Q: What does r2SCAN+U give for CeCsMo2O8 (space group #164)?
A: The electrons per atom (filled shells, Mo 4d) is 3.4, the band centre from the valence band top (filled shells, Mo 4d) is -6.21 eV, the electrons per atom (filled shells, O 2p) is 4.8 and the band centre from the valence band top (filled shells, O 2p) is -4.57 eV.